First-principles data

Compound, Method, Result
cubic CdF2 (110)/tetragonal CuGaSe2 (110) stack, r2SCAN+rVV10 with HSE06 band edges, valence band discontinuity ΔEv (positive if higher in CdF2) -4.06 eV; conduction band discontinuity ΔEc (positive if higher in CdF2) -0.202 eV
tetragonal CuGaSe2 (110)/cubic TiPtSn (110) stack, r2SCAN+rVV10 with HSE06 band edges, valence band discontinuity ΔEv (positive if higher in CuGaSe2) -0.30 eV; conduction band discontinuity ΔEc (positive if higher in CuGaSe2) -0.14 eV
rock-salt NiO (100)/cubic Si (100) stack, r2SCAN+rVV10 with HSE06 band edges, valence band discontinuity ΔEv (positive if higher in NiO) -1.98 eV; conduction band discontinuity ΔEc (positive if higher in NiO) 1.53 eV
normal spinel MgIn2S4 (100)/cubic CsPbCl3 (100) stack, r2SCAN+rVV10 with HSE06 band edges, valence band discontinuity ΔEv (positive if higher in MgIn2S4) -1.91 eV; conduction band discontinuity ΔEc (positive if higher in MgIn2S4) -0.739 eV